Calculated properties

CaAsN (P21/m, No. 11) by GGA-PBEsol -> volume of the conventional unit cell 107.8 Å³, number of formula units Z 2
GaCuAuLa (R3m, No. 160) by GGA-PBEsol -> volume of the conventional unit cell (hexagonal axes) 245.0 Å³, number of atoms in the cell 12
NbVC (P3m1, No. 156) by r²SCAN -> volume of the conventional unit cell (Z = 1) 37.49 Å³
ScSiBi4 (C2/m, No. 12) by r2SCAN+rVV10 -> volume of the conventional unit cell (Z = 24) 4342 Å³
Zn3Mg3STe5 (P3m1, No. 156) by PET-OMat-S+D3(BJ) (machine-learned potential) -> volume of the conventional unit cell 344.0 Å³, number of atoms in the cell 12
Pb4NaCs3 (Cmcm, No. 63) by r²SCAN -> volume of the conventional unit cell 1451 Å³, number of formula units Z 4
Y4Ba3O9 (P6322, No. 182) by r²SCAN -> volume of the conventional unit cell 545.6 Å³, number of formula units Z 2
CdCN2 (I-4m2) by PET-OMat-S (machine-learned potential) -> volume of the conventional unit cell 138.9 Å³, number of formula units Z 2